Within r²SCAN, NiCu6Au [P4/mmm] is found to have a ΔE_hull of 13 meV/atom, a cohesive energy Ec of 3.94 eV/atom, an electronic density of states at the Fermi level N(EF) of 0.27 per eV per atom, a bare linear specific-heat coefficient γb of 5.04 mJ/(mol K²), a calculated density of 10.95 g/cm³ and a formation energy with SOC of -0.015 eV/atom.

Within r²SCAN, Zr3RuO [Cmcm] is found to have a ΔE_hull of 50 meV/atom, a cohesive energy Ec of 6.67 eV/atom, an electronic density of states at the Fermi level N(EF) of 0.49 per eV per atom, a bare linear specific-heat coefficient γb of 5.80 mJ/(mol K²) and a calculated density of 7.73 g/cm³.

Within r²SCAN, AgAu5Zn8 [I-4] is found to have a ΔE_hull of 72 meV/atom, a cohesive energy Ec of 2.39 eV/atom, an electronic density of states at the Fermi level N(EF) of 0.28 per eV per atom, a bare linear specific-heat coefficient γb of 9.2 mJ/(mol K²), a calculated density of 11.72 g/cm³ and a formation energy with SOC of -0.133 eV/atom.

Within r²SCAN, La2Cu5Zn12 [R-3m] is found to have a ΔE_hull of 20 meV/atom, a cohesive energy Ec of 2.63 eV/atom, an electronic density of states at the Fermi level N(EF) of 0.39 per eV per atom, a bare linear specific-heat coefficient γb of 17.3 mJ/(mol K²) and a calculated density of 7.74 g/cm³.

Within r2SCAN+rVV10, RuIrBi6 [C2/m] is found to have a ΔE_hull of 68 meV/atom, a cohesive energy Ec of 3.66 eV/atom, an electronic density of states at the Fermi level N(EF) of 0.89 per eV per atom, a bare linear specific-heat coefficient γb of 16.72 mJ/(mol K²), a calculated density of 11.36 g/cm³ and a formation energy with SOC of 0.086 eV/atom.

CrV3Se6 [P-1] was studied in r²SCAN, where its ΔE_hull equals 53 meV/atom, its cohesive energy Ec equals 4.18 eV/atom, its electronic density of states at the Fermi level N(EF) equals 0.24 per eV per atom, its bare linear specific-heat coefficient γb equals 5.7 mJ/(mol K²) and its calculated density equals 5.51 g/cm³.

Within r²SCAN, Ba2Pt3SnO12 [Cm] is found to have a ΔE_hull of 121 meV/atom, a cohesive energy Ec of 4.52 eV/atom, an electronic density of states at the Fermi level N(EF) of 0.26 per eV per atom, a bare linear specific-heat coefficient γb of 11.2 mJ/(mol K²), a calculated density of 7.54 g/cm³ and a formation energy with SOC of -1.296 eV/atom.

Y8Cu [P-62m] was studied in r²SCAN, where its ΔE_hull equals 21 meV/atom, its cohesive energy Ec equals 4.13 eV/atom, its electronic density of states at the Fermi level N(EF) equals 0.51 per eV per atom, its bare linear specific-heat coefficient γb equals 10.71 mJ/(mol K²) and its calculated density equals 4.69 g/cm³.

Within r²SCAN, CuPd2Te4 [C2/m] is found to have a ΔE_hull of 49 meV/atom, a cohesive energy Ec of 3.26 eV/atom, an electronic density of states at the Fermi level N(EF) of 0.57 per eV per atom, a bare linear specific-heat coefficient γb of 9.38 mJ/(mol K²), a calculated density of 8.08 g/cm³ and a formation energy with SOC of -0.230 eV/atom.

Within r²SCAN, YZr3 [Cmcm] is found to have a ΔE_hull of 80 meV/atom, a cohesive energy Ec of 5.22 eV/atom, an electronic density of states at the Fermi level N(EF) of 0.64 per eV per atom, a bare linear specific-heat coefficient γb of 6.04 mJ/(mol K²) and a calculated density of 5.94 g/cm³.

V3CrRu4 [Pmmm] was studied in r²SCAN, where its ΔE_hull equals 43 meV/atom, its cohesive energy Ec equals 5.56 eV/atom, its electronic density of states at the Fermi level N(EF) equals 0.87 per eV per atom, its bare linear specific-heat coefficient γb equals 16.40 mJ/(mol K²) and its calculated density equals 9.41 g/cm³.

Within r²SCAN, Sc2RhCuAl4 [Amm2] is found to have a ΔE_hull of 13 meV/atom, a cohesive energy Ec of 4.67 eV/atom, an electronic density of states at the Fermi level N(EF) of 0.42 per eV per atom, a bare linear specific-heat coefficient γb of 7.84 mJ/(mol K²) and a calculated density of 4.55 g/cm³.

Pd4Au5Zn [P4/mmm] was studied in r²SCAN, where its ΔE_hull equals 80 meV/atom, its cohesive energy Ec equals 3.64 eV/atom, its electronic density of states at the Fermi level N(EF) equals 0.43 per eV per atom, its bare linear specific-heat coefficient γb equals 10.1 mJ/(mol K²), its calculated density equals 15.28 g/cm³ and its formation energy with SOC equals -0.151 eV/atom.

Zr3Co5B2 [P4/mbm] was studied in r²SCAN, where its ΔE_hull equals 64 meV/atom, its cohesive energy Ec equals 5.72 eV/atom, its electronic density of states at the Fermi level N(EF) equals 0.45 per eV per atom, its bare linear specific-heat coefficient γb equals 10.7 mJ/(mol K²) and its calculated density equals 7.85 g/cm³.

CrNi3Pt4 [I4/mmm] was studied in r²SCAN, where its ΔE_hull equals 21 meV/atom, its cohesive energy Ec equals 5.23 eV/atom, its electronic density of states at the Fermi level N(EF) equals 0.98 per eV per atom, its bare linear specific-heat coefficient γb equals 18.48 mJ/(mol K²), its calculated density equals 15.62 g/cm³ and its formation energy with SOC equals -0.196 eV/atom.

Ni5Pd6Cu [Immm] was studied in r²SCAN, where its ΔE_hull equals 51 meV/atom, its cohesive energy Ec equals 4.30 eV/atom, its electronic density of states at the Fermi level N(EF) equals 1.11 per eV per atom, its bare linear specific-heat coefficient γb equals 31.4 mJ/(mol K²) and its calculated density equals 10.62 g/cm³.

Mg3IrGa3Ge2 [P-62m] was studied in r²SCAN, where its ΔE_hull equals 39 meV/atom, its cohesive energy Ec equals 3.50 eV/atom, its electronic density of states at the Fermi level N(EF) equals 0.38 per eV per atom, its bare linear specific-heat coefficient γb equals 8.10 mJ/(mol K²), its calculated density equals 6.53 g/cm³ and its formation energy with SOC equals -0.320 eV/atom.

Within r²SCAN, La2Co3Si [R-3m] is found to have a ΔE_hull of 223 meV/atom, a cohesive energy Ec of 4.57 eV/atom, an electronic density of states at the Fermi level N(EF) of 0.56 per eV per atom, a bare linear specific-heat coefficient γb of 7.86 mJ/(mol K²) and a calculated density of 8.06 g/cm³.

LaTiSn [P4/nmm] was studied in r²SCAN, where its ΔE_hull equals 71 meV/atom, its cohesive energy Ec equals 4.54 eV/atom, its electronic density of states at the Fermi level N(EF) equals 0.61 per eV per atom, its bare linear specific-heat coefficient γb equals 4.35 mJ/(mol K²), its calculated density equals 6.20 g/cm³ and its formation energy with SOC equals -0.589 eV/atom.

ScHfZn3 [Cmcm] was studied in r²SCAN, where its ΔE_hull equals 17 meV/atom, its cohesive energy Ec equals 3.29 eV/atom, its electronic density of states at the Fermi level N(EF) equals 0.75 per eV per atom, its bare linear specific-heat coefficient γb equals 8.80 mJ/(mol K²), its calculated density equals 7.94 g/cm³ and its formation energy with SOC equals -0.327 eV/atom.

Within r²SCAN, Sc4NiGa12 [Im-3m] is found to have a ΔE_hull of 10 meV/atom, a cohesive energy Ec of 3.75 eV/atom, an electronic density of states at the Fermi level N(EF) of 0.23 per eV per atom, a bare linear specific-heat coefficient γb of 9.4 mJ/(mol K²) and a calculated density of 6.35 g/cm³.

La6CO2N3 [C2/m] was studied in r²SCAN, where its ΔE_hull equals 30 meV/atom, its cohesive energy Ec equals 6.14 eV/atom, its electronic density of states at the Fermi level N(EF) equals 0.18 per eV per atom, its bare linear specific-heat coefficient γb equals 5.0 mJ/(mol K²) and its calculated density equals 6.87 g/cm³.

AlZr4N3 [P63/mmc] was studied in r²SCAN, where its ΔE_hull equals 22 meV/atom, its cohesive energy Ec equals 6.67 eV/atom, its electronic density of states at the Fermi level N(EF) equals 0.24 per eV per atom, its bare linear specific-heat coefficient γb equals 4.64 mJ/(mol K²) and its calculated density equals 6.34 g/cm³.